{"compound": "elemental iron", "space_group": "Fm-3m", "system": "+1.5% uniaxial strain along [111]", "method": "WC", "mean density of states in a window of roughly ±0.2 eV centred on EF [states/eV per atom]": 1.628, "average Fermi velocity [10⁵ m/s]": 3.745, "spin polarisation of the electronic states near the Fermi level [%]": -9.24}
{"compound": "Ba3BiO", "space_group": "Pm-3m", "method": "PBEsol+D3(BJ)", "mean density of states in a window of roughly ±0.2 eV centred on EF [states/eV per atom]": 0.527}
{"compound": "MgScTiCSn", "space_group": "Pmmm", "system": "+0.75% uniaxial strain along [010]", "method": "r²SCAN+rVV10", "mean density of states in a window of roughly ±0.2 eV centred on EF [states/eV per atom]": 0.548, "strain-induced change in total energy [meV per atom]": 0.565, "uniaxial tensile stress (negative in compression) [GPa]": 1.354}
{"compound": "Mg2Pt3Zn3", "space_group": "Amm2", "method": "vdW-DF2", "remark": "doubtful: this method may have relaxed the cell to another structure than the given one", "mean density of states in a window of roughly ±0.2 eV centred on EF [states/eV per atom]": 0.274}
{"compound": "rutile-type iridium dioxide", "system": "+2% uniaxial strain along [100]", "method": "PBEsol", "mean density of states in a window of roughly ±0.2 eV centred on EF [states/eV per atom]": 0.479, "strain-induced change in total energy [meV per atom]": 1.307, "uniaxial tensile stress (negative in compression) [GPa]": 2.051}
{"compound": "Ta5Mn4Fe", "space_group": "P4/mmm", "system": "(101) surface, 8.9 Å film", "method": "HISS", "mean density of states in a window of roughly ±0.2 eV centred on EF [states/eV per atom]": 0.328, "spin polarisation of the electronic states near the Fermi level [%]": 4.32, "max. atomic spin moment ms [Bohr magnetons]": 4.350}
{"compound": "Ir5Pt3Ni2", "space_group": "Cm", "system": "Cm order with 48% unlike pairs", "method": "r2SCAN", "mean density of states in a window of roughly ±0.2 eV centred on EF [states/eV per atom]": 1.203, "relative energy taking the Cm atomic ordering with 52% unlike-species pairs as zero [meV per atom]": -2.492}
{"compound": "Nb2MoS2Se4", "space_group": "P3m1", "system": "+1.2% uniaxial strain along [11-20]", "method": "rev-vdW-DF2", "mean density of states in a window of roughly ±0.2 eV centred on EF [states/eV per atom]": 0.612, "strain-induced change in total energy [meV per atom]": 1.178, "uniaxial tensile stress (negative in compression) [GPa]": 1.602}
{"compound": "SiAl2C", "space_group": "R-3m", "method": "PBEsol", "mean density of states in a window of roughly ±0.2 eV centred on EF [states/eV per atom]": 0.189, "average Fermi velocity [10⁵ m/s]": 10.88, "G_VRH [GPa]": 44.91, "VRH Young's modulus [GPa]": 120.1, "c11 [GPa]": 249.1, "c12 [GPa]": 45.26}
{"compound": "Ga3BN2P2", "space_group": "P3m1", "method": "LAK", "mean density of states in a window of roughly ±0.2 eV centred on EF [states/eV per atom]": 0.039}
{"compound": "ScSn", "space_group": "Cmcm", "method": "PBEsol", "mean density of states in a window of roughly ±0.2 eV centred on EF [states/eV per atom]": 0.590, "average Fermi velocity [10⁵ m/s]": 4.253}
{"compound": "Co3AgAl4", "space_group": "Im-3m", "method": "r2SCAN", "mean density of states in a window of roughly ±0.2 eV centred on EF [states/eV per atom]": 0.272, "spin polarisation of the electronic states near the Fermi level [%]": 12.23, "max. atomic spin moment ms [Bohr magnetons]": 0.975}
{"compound": "Heusler ScPd2Sn", "system": "(110) surface plane, 4.6 Å film", "method": "optB88-vdW", "mean density of states in a window of roughly ±0.2 eV centred on EF [states/eV per atom]": 0.638}
{"compound": "Ti3WRu4", "space_group": "P4/mmm", "method": "EV93", "mean density of states in a window of roughly ±0.2 eV centred on EF [states/eV per atom]": 0.570}
{"compound": "Sc2FeGa4Sn2", "space_group": "I4/mmm", "system": "+1.5% biaxial strain in the (001) plane, other dimensions held", "method": "PBEsol", "remark": "doubtful", "mean density of states in a window of roughly ±0.2 eV centred on EF [states/eV per atom]": 0.268}
{"compound": "L12 Pt3Al", "system": "-1.2% biaxial strain in the (001) plane", "method": "HSE06", "mean density of states in a window of roughly ±0.2 eV centred on EF [states/eV per atom]": 0.551, "average Fermi velocity [10⁵ m/s]": 4.569, "strain-induced change in total energy [meV per atom]": 4.588, "half-trace of the in-plane stress tensor (compression negative) [GPa]": -4.470}